First-principles data

| crystal | space group | system | theory | remark | result |
|---|---|---|---|---|---|
| Ni3Mn3V4O16 | C2221 | - | r2SCAN+U | the magnetic order is undecided | highest magnetic moment on any atom 4.10 μ_B; magnetic polarization J 0.44 T; energy by which FM order is favored over the best competing order -4 meV per magnetic atom |
| C14H17N5OS2Zn | P-1 | - | r2SCAN+rVV10 | - | per-atom electron population of the occupied Zn(3d) states 9.9; band center ε_3d − E_VBM of occupied Zn states -4.98 eV; per-atom electron population of the occupied C(2p) states 2.7; band center ε_2p − E_VBM of occupied C states -5.22 eV; per-atom electron population of the occupied O(2p) states 4.5; band center ε_2p − E_VBM of occupied O states -3.61 eV |
| ZnIrTeO6 | P-31c | - | DFT (r2SCAN) | - | single-axis rms displacement u_rms (Zn, 0 K) 0.045 angstrom; single-axis rms displacement u_rms (Ir, 0 K) 0.026 angstrom; single-axis rms displacement u_rms (Te, 0 K) 0.029 angstrom; single-axis rms displacement u_rms (O, 0 K) 0.053 angstrom |
| RbNaZn3O4 | Cm | - | DFT (r2SCAN) | - | calculated electronic band gap 1.79 eV |
| (211)-oriented CsCl-type cesium iodide surface | Pm-3m | outermost layer half a plane of CsI, subsurface CsI | r2SCAN+rVV10 | - | half the trace of the surface stress tensor (tensile positive) 0.2 N/m |
| Cu2HgSnTe4 | I-42m | S substituting for Te, 1 in 16 | DFT (r2SCAN) | - | a 6.225 angstrom; c 12.25 angstrom; ⟨d_NN⟩ (dopant site, 4-fold coordination) 2.455 angstrom; volume change per atom -2.010 % |
| Y6PtAs2Te3 | C2/m | - | r2SCAN+rVV10 | - | Re ε_r at 633 nm wavelength 5.8; optical dielectric constant (imaginary part, 633 nm) 4.5 |
| PbSe(100) (Fm-3m) covered by Ca4As2O(001) (I4/mmm) | - | - | r2SCAN+rVV10 | - | work of separation 1.13 J m-2; shortest interatomic distance across the interface 2.82 angstrom; interface dipole potential -1.21 eV |
| TlAl(CO3)2 | R-3 | - | DFT (r2SCAN) | - | per-atom electron population of the occupied Tl(6s) states 1.9; band center ε_6s − E_VBM of occupied Tl states -2.20 eV; per-atom electron population of the occupied Tl(6p) states 0.4; band center ε_6p − E_VBM of occupied Tl states -3.05 eV; per-atom electron population of the occupied Al(3p) states 0.8; band center ε_3p − E_VBM of occupied Al states -6.54 eV |
| TiMnTe4 | P-3m1 | (0001)-plane biaxial strain: +1.5% | r2SCAN+rVV10 | - | magnetic moment per atom 0.52 μB/atom |
| Ru2Al3 | I4/mmm | (110)-plane biaxial strain: -1.5% | DFT (r2SCAN) | - | density of states within about 0.2 eV of the Fermi energy 0.235 states/eV per atom; energy difference ΔE with respect to the unstrained lattice 7.957 meV/atom; average of the two in-plane principal stresses (tension taken as positive) -6.552 GPa |
| CuBi3O6 | P2/m | - | DFT (r2SCAN) | - | minimum optical phonon frequency ω_min at the Γ point (imaginary modes negative) 14.56 cm-1 |
| Ag2CdO4 | I41/a | Ag monovacancy (V_Ag), in equilibrium with the host's decomposition products | r2SCAN with HSE06 band edges | - | defect formation energy at the valence band maximum (q = +3) -0.21 eV; defect formation energy at the valence band maximum (q = +2) 0.29 eV; defect formation energy at the valence band maximum (q = +1) 1.68 eV; defect formation energy at the valence band maximum (q = 0) 3.19 eV; defect formation energy at the valence band maximum (q = -1) 4.83 eV; defect formation energy at the valence band maximum (q = -2) 7.52 eV |
| Zr2Pd2CuAuIn2 | P-4m2 | - | DFT (r2SCAN) | - | per-atom electron population of the occupied Au(5d) states 9.5; Au 5d-band center vs. E_F (occupied states) -5.33 eV; per-atom electron population of the occupied In(5s) states 1.2; In 5s-band center vs. E_F (occupied states) -6.46 eV; per-atom electron population of the occupied In(5p) states 2.6; In 5p-band center vs. E_F (occupied states) -3.10 eV |
| Mn2Fe3Al4 | C2/m | - | DFT (r2SCAN) | the magnetic order is undecided | highest magnetic moment on any atom 3.35 μ_B; magnetic polarization J 0.92 T; absolute spin polarisation at the Fermi level 0.00 %; energy by which FM order is favored over the best competing order -40 meV per magnetic atom |
| W3Ta | Pmm2 | - | DFT (r2SCAN) | - | electron-phonon coupling constant λ 0.575; conduction-electron mean free path at 300 K 3.874 nm |